(100)-oriented Sr₂NiO₃Cl surface (P4/nmm), 3.8 Å film by r2SCAN+rVV10 (remark: doubtful: it includes the strain energy of another functional's geometry) → surface energy γ 1.0 J m⁻²
Ca₄Ag₃Zn (Pmm2) by r2SCAN → 3d-projected local density of states at the Fermi level per eV per calcium atom 0.53, 4d-projected local density of states at the Fermi level per eV per silver atom 0.024, 3d-projected local density of states at the Fermi level per eV per zinc atom 0.005
ordered LuIn₀.₅Ga₀.₅CO (P3m1) by DD-r2SCANH → calculated smallest valence-to-conduction band gap at the same k-point 2.183 eV
NaAlSSe (R3m) by r2SCAN → me* 0.39 mₑ
In₂P₃N₅ (I4̄m2), at 2 GPa by PBEsol (remark: without LO-TO splitting) → highest Γ-point phonon frequency 507 cm⁻¹
Ba₂Zn₅In₃ (P4̄m2) by r2SCAN → 5p-projected electron count per In site in the occupied bands 2.7, occupied In 5p band center relative to the Fermi level -2.47 eV
CsH₂F (Pmmn) by r2SCAN+rVV10 shifted to the HSE06 gap → refractive index n along [100] at λ = 589 nm 1.50, refractive index along the b axis at 589 nm 1.47, nc(589 nm) 1.48
MgBe₂N₂ (P3̄m1) by r2SCAN+rVV10 → net magnetic moment μ 0.0 μ_B/atom